Simulation summary

Task: estimate the PET-OMat-S (machine-learned potential) result for AgPtAu2Al4 [P21].
Answer: cell volume V (16 atoms) 274.4 Å³ and volume per atom 17.15 Å³

Q: What does r²SCAN+D3(BJ) give for W3MoS8 [P-6m2]?
A: The cell volume V is 215.4 Å³ and the number of atoms in the cell is 12.

Task: estimate the HSEsol result for Ti3AlN2 [P63/mmc].
Answer: volume of the conventional unit cell (Z = 2) 137.4 Å³ and volume per atom 11.45 Å³

Task: estimate the r²SCAN+rVV10 result for Zr<sub>3</sub>SeS<sub>5</sub> [#8].
Answer: conventional cell volume 408.1 Å³ and number of atoms in the cell 18

Q: What does revPBE+D3 give for ZnHg3Se4 [P-43m]?
A: The cell volume V is 213.0 Å³, the number of formula units Z is 1 and the volume per atom is 26.62 Å³.

Q: What does GFN1-xTB (tight binding) give for Ga<sub>4</sub>Al<sub>4</sub>P<sub>5</sub>As<sub>3</sub> [#25]?
A: The unit cell volume is 354.4 Å³ and the number of formula units Z is 1.

Q: What does DFT (PBE) give for LaNb<sub>6</sub>S<sub>8</sub> (lanthanum niobium sulfide) [#148]?
A: The cell volume (hexagonal axes, Z = 3) is 891.0 Å³.

Task: estimate the r²SCAN+rVV10+SOC result for AgCuInGaTe<sub>4</sub> [#82].
Answer: unit cell volume (Z = 2) 479.9 Å³

Q: What does r2SCAN meta-GGA give for SrPd<sub>2</sub>Sn<sub>2</sub> intermetallic [#139]?
A: The volume of the unit cell is 238.7 Å³, the number of atoms in the cell is 10 and the volume per atom is 23.87 Å³.

Task: estimate the DFT (PBEsol) result for FrCdP [P4/nmm].
Answer: cell volume V 180.2 Å³ and number of formula units Z 2

Q: What does CHGNet 0.3.0 (machine-learned potential) give for HfCo2Si [P4/mmm] (remark: doubtful: it relaxed to a cell whose proportions differ from the given one's by over 8%)?
A: The cell volume V (4 atoms) is 52.81 Å³.

Q: What does GFN1-xTB (tight binding) give for MgPb4Se3Te2 [Cm]?
A: The unit-cell volume is 528.1 Å³ and the number of atoms in the cell is 20.